First-principles data

formula & symmetry & functional & result \\
\hline
Zr3PdPt2ZnAl2 & Amm2 & r²SCAN & unit cell volume (18 atoms) 316.3 Å³ \\
Ba2SH2 & P-3m1 & SevenNet-0 (machine-learned potential) & unit cell volume (Z = 1) 132.1 Å³ \\